r²SCAN predicts that Sc2ZnSn [P4/mmm] has a states at the Fermi level per eV per atom of its element (Sc 3d) of 0.89, a states at the Fermi level per eV per atom of its element (Zn 3d) of 0.007, a states at the Fermi level per eV per atom of its element (Sn 5s) of 0.012 and a states at the Fermi level per eV per atom of its element (Sn 5p) of 0.17.
HSE gives the (11-20) surface plane of YCu3P2 [P-3m1] (5.9 Å film) (remark: doubtful) a calculated band gap of 0.3 eV.
HSE predicts that the Sn_Al defect in a-AlN (mean over sites) (remark: this method missed its lab check in oxides; a learned potential made the glass; only 3 of 6 sites gave a value) has a vertical level above valence band (charge +1 to 0) of 3.31 eV and a vertical level below conduction band (charge +1 to 0) of 0.25 eV.
r²SCAN gives Mn2FeNiN [P4/mmm] an energy of formation of -0.3 eV per atom.
r²SCAN gives VMoNi2 [P4/mmm] a wavelength (dip in reflectance) of 470 nm and a reflectance (dip in reflectance) of 58 %.
HSE predicts that Y5AgS8 [I-4] has a calculated band gap of 2.6 eV.
CHGNet 0.3.0 (machine-learned potential) gives Heusler ScCu2In (remark: without LO-TO splitting) a top optical phonon of 148 cm⁻¹.
r²SCAN gives SrMgAg2Al [I-4m2] a bulk modulus of 53 GPa.
r2SCAN+U+rVV10 shifted to the HSE06 gap predicts that RbFeInCl6 [C2] has a refractive index at 589 nm (at 11° from c) of 1.73, a refractive index at 589 nm (along b) of 1.75 and a refractive index at 589 nm (at 11° from a) of 1.76.
r2SCAN+rVV10 predicts that a-Hf-Si-O (cation ratio Hf:Si = 66:34) (remark: a learned potential made the glass; this method failed its lab check; its conductivities tend to be low) has a Allen-Feldman thermal conductivity (600 K) of 0.782 W/(m K).
r2SCAN+U predicts that Ca2YMoO6 [P2_1/c] has a vibrational free energy (50 K) of 60 meV/atom, a vibrational free energy (100 K) of 58 meV/atom, a vibrational free energy (200 K) of 48 meV/atom, a vibrational free energy (298 K) of 31 meV/atom, a vibrational free energy (600 K) of -61 meV/atom and a vibrational free energy (1000 K) of -239 meV/atom.
r2SCAN+rVV10 gives HoAuSn(110)/Ge(110) a work of separation of 1.98 J/m², a shortest distance across of 2.57 Å and an interface dipole of -0.690 eV.